{"formula": "KSrTbBr6", "sg": "#163", "xc": "r2SCAN+rVV10", "remark": "4f levels left out", "E above hull [meV atom⁻¹]": 38, "density [g/cm^3]": 3.82}
{"formula": "TaP2O7", "sg": "#4", "xc": "r²SCAN", "E above hull [meV atom⁻¹]": 72, "energy of cohesion [eV/atom]": 5.95, "density [g/cm^3]": 4.21, "DFT+SOC formation energy [eV/atom]": -2.489}
{"formula": "C10H14F3NO3S", "sg": "#4", "xc": "r2SCAN+rVV10", "E above hull [meV atom⁻¹]": 264, "energy of cohesion [eV/atom]": 4.49, "density [g/cm^3]": 1.56}
{"formula": "MgCrSF5", "sg": "#1", "xc": "r2SCAN+U", "E above hull [meV atom⁻¹]": 250, "density [g/cm^3]": 2.33}